Calculated properties

Formula, Symmetry, Case, Theory, Remark, Result
Y2O2Se, P63/mmc, temperature: 300, r²SCAN+rVV10, -, "lattice thermal conductivity along the most conductive direction at 300 K (BTE, r2SCAN) 17.93 W m-1 K-1; average LTC at 300 K excluding isotope scattering, from r2SCAN Boltzmann transport calculations 17.02 W m-1 K-1; Γ_4ph/Γ_total of heat-carrying phonons at 300 K (r2SCAN, BTE) 4.3 %; thermal-conductivity-weighted median phonon mean free path at 300 K from r2SCAN BTE calculations 43.7 nm; BTE-calculated LTC along the a axis at 300 K using r2SCAN 17.93 W m-1 K-1; κph(300 K) parallel to b from the Peierls–Boltzmann equation at the r²SCAN level 17.93 W m-1 K-1"
4H-SiC, P63mc, -, DFT-r2SCAN, -, "lattice thermal conductivity along the most conductive direction at 300 K (BTE, r2SCAN) 429.39 W m-1 K-1"
strontium phosphide SrP3, C2/m, -, DFT-r2SCAN, -, "lattice thermal conductivity along the most conductive direction at 300 K (BTE, r2SCAN) 3.21 W m-1 K-1"
gadolinium nickel chloride Gd2Ni2Cl, P63/mmc, temperature: 300, r²SCAN+rVV10, "without scattering by electrons or spins; metallic, and in good metals electrons carry most of the heat; the lattice part leaves out scattering by electrons, so may be too high", "lattice thermal conductivity along the most conductive direction at 300 K (BTE, r2SCAN) 2.15 W m-1 K-1; average LTC at 300 K excluding isotope scattering, from r2SCAN Boltzmann transport calculations 1.65 W m-1 K-1; BTE-calculated LTC along the a axis at 300 K using r2SCAN 2.15 W m-1 K-1; κph(300 K) parallel to b from the Peierls–Boltzmann equation at the r²SCAN level 2.15 W m-1 K-1; κph ∥ c (300 K, BTE, r2SCAN) 0.60 W m-1 K-1"